First-principles data

Task: estimate the r2SCAN meta-GGA result for CrVSiO5 (C2/c).
Answer: volume of the unit cell (Z = 4) 350.7 Å³ and volume per atom 10.96 Å³

Q: What does DFT (PBE) give for Ta2S5 (#139)?
A: The unit cell volume (14 atoms) is 482.3 Å³.

Task: estimate the r2SCAN meta-GGA result for BaSrY2S5 (Pnma).
Answer: cell volume (36 atoms) 950.8 Å³

Q: What does r²SCAN+rVV10 give for HgCaBaSb2 (#36)?
A: The cell volume V (Z = 4) is 675.6 Å³ and the volume per atom is 33.78 Å³.

Q: What does DFT (PBE) give for Ca2FeTaO6 (P4/mmm)?
A: The conventional cell volume is 122.0 Å³, the number of atoms in the cell is 10 and the volume per atom is 12.20 Å³.

Task: estimate the r²SCAN+U result for V2Au2F15 (#2).
Answer: unit-cell volume (Z = 1) 297.7 Å³ and volume per atom 15.67 Å³

Q: What does DFT (PBEsol) give for BaPbTiSe4 (P21/m)?
A: The volume of the unit cell (14 atoms) is 404.2 Å³.

Q: What does r²SCAN+rVV10 give for C14H20N4S (#4)?
A: The volume of the conventional unit cell (Z = 2) is 682.5 Å³ and the volume per atom is 8.750 Å³.

Q: What does r²SCAN+D3 give for SrHCl (#129)?
A: The cell volume (6 atoms) is 115.3 Å³ and the volume per atom is 19.21 Å³.

Task: estimate the DFT (PBEsol) result for ordered Zn0.4Mg0.6Te (#119).
Answer: unit cell volume 622.4 Å³ and number of atoms in the cell 20

Task: estimate the PET-OMat-S (machine-learned potential) result for Sn4CuAg2Co (#156).
Answer: cell volume 167.5 Å³ and number of formula units Z 1

Q: What does r²SCAN+U give for Sr2CrTcO6 (Cmc21)?
A: The unit cell volume (Z = 4) is 498.4 Å³ and the volume per atom is 12.46 Å³.

Q: What does DFT (PBE) give for ordered W0.375Mo0.625N (#164) (remark: doubtful: the cells may differ in a second way, such as a distortion that only some of them made, so their differences needn't come from the stated change)?
A: The unit cell volume is 161.7 Å³ and the number of atoms in the cell is 16.

Q: What does PET-OMat-S (machine-learned potential) give for AlGaNP (#6)?
A: The unit cell volume (Z = 2) is 125.6 Å³ and the volume per atom is 15.69 Å³.

Q: What does DFT-LDA give for Ta3Ir5 (Amm2)?
A: The unit cell volume is 240.3 Å³, the number of atoms in the cell is 16 and the volume per atom is 15.02 Å³.

Task: estimate the DFT (PBEsol) result for NbTlO3 (#57).
Answer: unit cell volume 353.9 Å³ and number of atoms in the cell 20